Simulation summary

Mn₆SmGe₆ (P6/mmm) by r2SCAN => net magnetisation without the 4f contribution 0.00 μB per formula unit
L12 ScRh₃ (100)/trigonal La₂O₃ (0001) interface by r2SCAN+rVV10 with HSE06 band edges (remark: this method failed a lab check: a barrier's change between two metals on one substrate) => n-SBH 1.54 eV, p-SBH 3.74 eV
Sn₂Ti₂TeS₃Se₄ (P1) by PBEsol => electron effective mass 0.61 m_0
K2Cu(CO3)2 (Fdd2) by r2SCAN + spin-orbit coupling => orbital magnetic moment of copper with spins along the b axis 0.023 μB, Cu orbital moment for magnetization along the a axis 0.026 μB
Rh6IrZn (C2/m) by r2SCAN => density of states at the Fermi level with spin-orbit coupling 1.01 per eV per atom, cohesive energy including spin-orbit coupling 5.03 eV per atom
BaZnSe₂O₆ (P2₁/c) by r2SCAN => root-mean-square displacement of Ba along one axis at 0 K 0.041 Å, root-mean-square displacement of Zn along one axis at 0 K 0.048 Å, root-mean-square displacement of Se along one axis at 0 K 0.043 Å, root-mean-square displacement of O along one axis at 0 K 0.069 Å
YScRh4Ga2 (P4/mmm) by r2SCAN => ε′(633 nm) -5.3, optical dielectric constant (imaginary part, 633 nm) 17
InZnNa₂F₈ (P2/m) by r2SCAN => m*_DOS (electrons) 24 m_0, effective density of states in the conduction band at 300 K 2.9e+21 cm^-3, valence-band hole effective mass 26 m_0, valence-band density-of-states effective mass 19 m_0, effective valence band density of states (300 K) 2.2e+21 cm^-3, valence-band separation Ev1 − Ev2 within the VBM spin channel 0.07 eV
InCuBi₂O₆ (P2/m) by r2SCAN+rVV10 => ρ 8.55 g/cm³, cohesive energy (E_coh) 4.15 eV per atom
Cu3Au-type Ir₃Ti, under biaxial strain of +1% in the (111) plane by MACE-MPA-0 (machine-learned potential) => lowest zone-centre optic mode frequency (negative when imaginary) 115.7 cm-1
CrInO₃ (R-3) by r2SCAN+U => average volume of indium atoms by Bader partitioning 11.8 Å^3, average volume of chromium atoms by Bader partitioning 7.9 Å^3, average volume of oxygen atoms by Bader partitioning 12.1 Å^3
perovskite TiYO₃ by r2SCAN+rVV10 => ΔHf -3.60 eV per atom